## SrCu₂ (space group P6/mmm, hexagonal), keeping the SrZn₂ lattice
hybrid DFT (HSE06) results
computed band gap: 0.00 eV

## Sc₄Sb₂PTe (space group P4/mmm, tetragonal)
hybrid DFT (HSE06) results
computed band gap: 0.00 eV

## C15H10O2 (space group P-1), at 2 GPa
DD-r2SCANH results
computed band gap: 3.12 eV

## KLaTiS₄ (space group P2₁/m, monoclinic)
hybrid DFT (HSE06) results
computed band gap: 3.03 eV

## C₄H₁₆Cl₂N₂O₁₀ (space group P2₁/c, monoclinic)
hybrid DFT (HSE06) results
computed band gap: 7.86 eV

## Mg3Y2CuAu (space group C2), Amm2 order
MGGAC results
computed band gap: 0.00 eV

## Zn5Ga12O2N14 (space group Pnnm)
hybrid DFT (HSE06) results
computed band gap: 2.16 eV

## BeMg3S2Se2 (space group R3m), -1.5% biaxial strain in the (10-10) plane
hybrid DFT (HSE06) results
computed band gap: 3.54 eV